Computed values

LiAg4F5 [I4/m] by r2SCANh -> unit-cell volume 257.4 Å³, number of atoms in the cell 20, volume per atom 12.87 Å³
Ce3Ga2 [P42/mnm] by PBE -> unit-cell volume 506.2 Å³, number of atoms in the cell 20, volume per atom 25.31 Å³
ordered HgSe0.8Te0.2 [I-4m2, No. 119] by optB88-vdW -> unit-cell volume (20 atoms) 648.4 Å³, volume per atom 32.42 Å³
Al2PtNi5 [I4/mmm, No. 139] by HSE06 -> unit-cell volume (Z = 2) 190.0 Å³
Ba2PtSn [Amm2] by r²SCAN -> unit-cell volume (8 atoms) 283.2 Å³
KEuPd5Cu5 [Cmm2] by PBEsol -> unit-cell volume 396.5 Å³, number of atoms in the cell 24
SrCaPt2Zn [Imm2] by r²SCAN -> unit-cell volume (Z = 2) 221.4 Å³
CrW4TaN6 [P-6m2, No. 187] by PBEsol -> unit-cell volume (12 atoms) 118.5 Å³, volume per atom 9.879 Å³
Cs3Nb2Se11 [P21/c] by r2SCAN+rVV10 -> unit-cell volume 2095 Å³, number of atoms in the cell 64, volume per atom 32.74 Å³
USrRa4O8 [C2, No. 5] by r²SCAN -> unit-cell volume 565.9 Å³, number of atoms in the cell 28
barium monosilicide [Cmcm, No. 63] by PBE -> unit-cell volume (Z = 4) 252.6 Å³
NiBaO2 [P212121, No. 19] by r2SCAN+U -> unit-cell volume 248.6 Å³, number of formula units Z 4
ferruccite (NaBF4) [Cmcm] by PBE -> unit-cell volume (Z = 4) 307.9 Å³, volume per atom 12.83 Å³
Zn8SbO5(BO3)2(OH)3 [C2] by r2SCANh -> unit-cell volume (Z = 2) 705.6 Å³
strontium tetrasulfide [P2/m, No. 10] by HSE06 (remark: doubtful: it relaxed to a cell whose proportions differ from the given one's by over 8%) -> unit-cell volume 132.6 Å³, number of atoms in the cell 5
TaVI6 [P-31m] by r2SCAN+U+rVV10 -> unit-cell volume 288.6 Å³, number of atoms in the cell 8
Se2Te [C2, No. 5] by rVV10 (remark: doubtful: it relaxed to a cell whose proportions differ from the given one's by over 8%) -> unit-cell volume (Z = 2) 176.4 Å³, volume per atom 29.40 Å³
Ir2Ti2Y [Fmmm, No. 69] by rMS-RPBEl -> unit-cell volume 384.3 Å³, number of formula units Z 4
ordered SrMg1.5Zn0.5 [R-3m, No. 166] by r²SCAN -> unit-cell volume (hexagonal axes) 520.6 Å³, number of atoms in the cell 18, volume per atom 28.92 Å³
Na2H6PtO6 [P-3, No. 147] by HSE06+D3 -> unit-cell volume (15 atoms) 131.4 Å³
SnTiBa2O6 [Fm-3m, No. 225] by PET-OMat-S (machine-learned potential) -> unit-cell volume 555.9 Å³, number of atoms in the cell 40
NbHfBN [R3m, No. 160] by HSE06 -> unit-cell volume (hexagonal axes, 12 atoms) 143.7 Å³
HgBe3STe3 [Amm2] by MACE-MPA-0 (machine-learned potential) -> unit-cell volume 379.4 Å³, number of atoms in the cell 16
Cu2TlCsBr2Cl2 [C2, No. 5] by PET-OMAD-S (machine-learned potential) -> unit-cell volume 502.5 Å³, number of formula units Z 2, volume per atom 31.41 Å³